r2SCAN with spin–orbit coupling predicts that positive charge carriers (holes) in cubic double perovskite Ba$_{2}$BiSbO$_{6}$ has a Seebeck coefficient at 300 K and a carrier concentration of 1e+18 cm⁻³ of 619 μV/K, a Seebeck coefficient at 300 K and a carrier concentration of 1e+19 cm⁻³ of 421 μV/K, a Seebeck coefficient at 300 K and a carrier concentration of 1e+20 cm⁻³ of 230 μV/K and a Seebeck coefficient at 300 K and a carrier concentration of 1e+21 cm⁻³ of 66 μV/K.
r2SCAN gives Y3Ni4B4C3 in I4/mmm a volume-specific absorption cross-section σ$_{abs}$/V of a small sphere in H₂O (400–700 nm) of 17 μm²/μm³ and a volume-specific absorption cross-section σ$_{abs}$/V of a small sphere in H₂O (700–1350 nm) of 6.7 μm²/μm³.
r2SCAN gives intermetallic RuPdPt$_{6}$ in No. 123 a ρλ along the worst axis of 8.14 ×10⁻¹⁶ Ω m².
r2SCAN+U predicts that a random alloy of LaV0.5Sc0.5O3 in Pnma has a mean abs. μ$_{spin}$ in V spheres of 1.50 μB.
r2SCAN predicts that intermetallic Pd$_{2}$Cd in No. 194 has a density of states N(E) averaged over approximately E$_{F}$ ± 0.2 eV of 0.302 states/eV per atom.
In experiments on GeS2 (amorphous), the shear modulus is 8.9 GPa and the Young's modulus is 20 GPa. PET-MAD-S 1.6 (machine-learned potential) predicts that GeS$_{2}$ in No. 152 has an arithmetic mean of the Voigt and Reuss shear moduli of 13.44 GPa, a Hill Young's modulus E$_{H}$ of 35.29 GPa, a single-crystal elastic constant C11 of 39.92 GPa, a single-crystal elastic constant C12 of 27.14 GPa, a single-crystal elastic constant C13 of 14.43 GPa and a single-crystal elastic constant C33 of 103.2 GPa.
r2SCAN gives Sr$_{3}$Co(CN)$_{3}$ in No. 176 (T = 300 K) a cutoff frequency for 50% of the phonon heat transport in 100 nm grains of 60 cm-1 and a cutoff frequency for 90% of the phonon heat transport in 100 nm grains of 126 cm-1.
r2SCAN predicts that intermetallic Y$_{2}$Pt$_{5}$Cu$_{2}$Zn in No. 127 has an ε$_{2}$^inter(0.5 eV) of 61, an ε$_{2}$^inter(0.75 eV) of 63, an ε$_{2}$^inter(1 eV) of 48, an ε$_{2}$^inter(1.25 eV) of 40, an ε$_{2}$^inter(1.5 eV) of 31 and an ε$_{2}$^inter(2 eV) of 23.
HSE06 predicts that the (110) surface plane of SnGe$_{3}$ (tin germanide) in No. 122 (4.2 Å thick hydrogen-passivated film) has a surface ionization potential (IP) of 5.22 eV.
r2SCAN+rVV10 shifted to the HSE06 gap predicts that LiCaBiCl6 in P-31c has a refractive index for 589 nm light polarised normal to the c axis of 1.98 and a refractive index for 589 nm light polarised parallel to the c-axis of 1.94.
r2SCAN gives NaBeBO$_{3}$ in No. 2 a hole eff. mass (11° from [110]) of 1.7 mₑ, a hole eff. mass (14° from [1−11]) of 3.1 mₑ and a hole eff. mass (16° from [011]) of 11 mₑ.
r2SCAN predicts that CaAu5Si2 in Immm has a mass per unit volume of 11.8 g/cc.
r2SCAN with spin–orbit coupling predicts that intermetallic Mn$_{2}$NbGa in No. 225 has an orbital moment μ$_{L}$ of Mn for spins parallel to the a axis of 0.002 μB and an orbital moment μ$_{L}$ of Nb for spins parallel to the a axis of -0.021 μB.
r2SCAN with HSE06 band edges predicts that Ni3Si on Si(001) has a Schottky barrier Φ$_{n}$ of 0.595 eV and a Schottky barrier Φ$_{p}$ of 0.524 eV.
r2SCAN with spin–orbit coupling gives positive charge carriers (holes) in wurtzstannite Cu$_{2}$ZnSnS$_{4}$ (remark: The undoped crystal's own electrons and holes change the coefficient by 10 μV/K or more up to 10¹⁹ per cm³ at 600 K and up to 10²⁰ at 900 K, and the second set's often at heavier doping and lower temperature too. Those values, of which some even have their sign reversed, hang on the gap, and on giving electrons and holes the same relaxation time. r2SCAN usually makes a gap too narrow. HSE06 gives these bands a gap of 1.22 eV) a Seebeck coefficient at 600 K and a carrier concentration of 1e+18 cm⁻³ of 20 μV/K, a Seebeck coefficient at 600 K and a carrier concentration of 1e+19 cm⁻³ of 424 μV/K, a Seebeck coefficient at 600 K and a carrier concentration of 1e+20 cm⁻³ of 259 μV/K and a Seebeck coefficient at 600 K and a carrier concentration of 1e+21 cm⁻³ of 121 μV/K.
r2SCAN predicts that ZrO$_{2}$ covered by largely disordered Ti$_{3}$La (remark: a learned potential made the glass) has a vacuum work function of the electrode cleaved from the insulator of 3.104 eV and a work per unit area to separate the interface without relaxation of 4.738 J/m2.
r2SCAN+rVV10 gives C$_{15}$H$_{18}$O$_{2}$ in No. 2 a number of 2p electrons per carbon atom in filled states of 2.9, a mean energy of the filled carbon 2p states measured from the valence band edge of -4.48 eV, a number of 1s electrons per hydrogen atom in filled states of 0.7, a mean energy of the filled hydrogen 1s states measured from the valence band edge of -5.19 eV, a number of 2p electrons per oxygen atom in filled states of 4.7 and a mean energy of the filled oxygen 2p states measured from the valence band edge of -4.44 eV.
r2SCAN shifted to the HSE06 gap gives N$_{2}$H$_{9}$InP$_{2}$O$_{8}$ in No. 43 a n$_{∞}$ of 1.60, a high-frequency dielectric constant of 2.55, a RI at 589 nm of 1.61, a Δn (long-wavelength limit) of 0.009, a birefringence at 589 nm of 0.009 and a V$_{d}$ of 74.
r2SCAN with spin–orbit coupling predicts that Sr$_{2}$TaVO$_{6}$ (strontium tantalum vanadium oxide) in No. 87 has a m$_{L}$(V) with spins along the c direction of 0.000 μB.
r2SCAN+rVV10 shifted to the HSE06 gap gives TcO3F in P21/c a photon energy at which the direct absorption coefficient reaches 1 μm⁻¹ of 3.98 eV, a calculated absorption onset energy minus bandgap of 0.10 eV, a photon energy at which the direct absorption coefficient reaches 10 μm⁻¹ of 4.01 eV, an optical absorption coefficient for vertical transitions at a wavelength of 589 nm of 0.00 per μm and an ideal solar conversion efficiency of a 0.5 micron thick PV cell without phonon-assisted absorption of 0.0 %.
r2SCAN+rVV10 predicts that Y$_{2}$SeS$_{2}$ in No. 71 has a bulk-to-shear modulus ratio of 2.00, a v$_{l}$ of 4.89 km/s, a transverse sound velocity of 2.68 km/s, an average sound velocity of 2.99 km/s, a characteristic Debye temperature Θ of 296 K and a κ$_{ph}$,min of 0.63 W/m·K.
r2SCAN+rVV10, against HSE06's band edges predicts that the Ru$_{\mathrm{W}}$ defect in WO$_{2}$F$_{2}$ in No. 26 has an E$_{C}$ − E$_{D}$ of 2.47 eV and an E$_{A}$ − E$_{V}$ of 2.13 eV.
r2SCAN predicts that intermetallic Zr$_{3}$CoGa$_{5}$ in No. 189 has a density of states at the Fermi energy of 0.36 per eV per atom.
r2SCAN predicts that Ca$_{2}$InOsO$_{6}$ (calcium indium osmium oxide) in No. 14 has a mean vibrational wavenumber of the Ca sublattice of 212 cm-1, a mean vibrational wavenumber of the In sublattice of 180 cm-1, a mean vibrational wavenumber of the Os sublattice of 195 cm-1 and a mean vibrational wavenumber of the O sublattice of 418 cm-1.
PBEsol predicts that SnNb$_{4}$Ge$_{5}$ (tin niobium germanide) in No. 160 has a wavenumber of the lowest-lying optical phonon at the Brillouin zone centre (negative if imaginary) of 26.75 cm-1.
r2SCAN+rVV10 predicts that Ba$_{4}$AsSe$_{2}$ in No. 63 has a number of electrons outside the atoms per formula unit of 0.13.
r2SCAN predicts that AgAlSi$_{2}$As$_{4}$ in No. 82 has a shear modulus of 40 GPa and an elastic modulus (E) of 103 GPa.
AM05 predicts that intermetallic LaLu$_{2}$Zn in No. 99 has an average volume per atom of 26.3 Å³ per atom.
r2SCAN predicts that Er$_{7}$FeI$_{12}$ (erbium iron iodide) in No. 148 has a shear modulus of 12 GPa and an elastic modulus (E) of 30 GPa.
PBEsol gives Mn4CoNi15 in P4/mmm a formation energy per atom of -0.07 eV/atom.
DSH gives Li2SOH2 in Pm a calculated bandgap of 6.29 eV.
r2SCAN+U gives Mn$_{3}$Nb$_{6}$O$_{11}$ (manganese niobium oxide) in No. 164 an average on-site IFC (Mn) of 147 N/m, an average on-site IFC (Nb) of 391 N/m and an average on-site IFC (O) of 186 N/m.